Calculated properties

crystal  symmetry  system  functional  result
CaZn5  P6/mmm  -  r2SCAN  superconducting gap parameter Δ 0.069 meV; London magnetic penetration depth 38 nm; coherence length ξ 1900 nm; electronic heat capacity coefficient renormalised by electron-phonon coupling 6.2 mJ/(K² mol of formula units); electronic density of states N(EF) for both spin directions 0.31 per eV per atom; plasma frequency ωp 6.3 eV
SnSrBa  Pnma, orthorhombic  (101) facet  r2SCAN  specific surface energy 0.56 J m⁻²
GeRuS  Pmn21  -  r2SCAN  mean atomic volume 15.9 Å3/atom
CuLiKI3  P2_1/m, monoclinic  -  r2SCAN+rVV10  Cu–I nearest-neighbor distance 2.59 Å; Li–I nearest-neighbor distance 2.84 Å; K–I nearest-neighbor distance 3.43 Å
Bi2NiZr6  P-62m, hexagonal  -  r2SCAN  mean atomic volume 22.2 Å3/atom
Re2Rb3NCl10  I4/mmm, tetragonal  -  r2SCAN+rVV10  formation energy from the elements -1.48 eV per atom
ordered BeSn0.5Si0.5P2  I-4, tetragonal  -  r2SCAN  lowest optical phonon frequency at Γ (imaginary shown as negative) 139.6 cm^-1; lattice thermal conductivity at 300 K, averaged over x, y and z 43.34 W/m-K; lattice contribution to the thermal conductivity normal to the c axis at 300 K 45.94 W/m-K; c-axis lattice thermal conductivity at 300 K 38.13 W/m-K; orientation-averaged phonon thermal conductivity at 300 K for isotopically pure material 47.91 W/m-K
AgLi2NaS2  Ibam, orthorhombic  -  r2SCAN  Li quadrupolar coupling constant CQ (absolute value) 0.083 MHz; position of the highest-frequency peak in the lithium NQR spectrum 0.042 MHz; principal component of the electric field gradient at the silver site -21.9 ×10²¹ V/m²; asymmetry parameter η of the Ag EFG tensor 0.22; principal component of the electric field gradient at the sulfur site 6.75 ×10²¹ V/m²; asymmetry parameter η of the S EFG tensor 0.01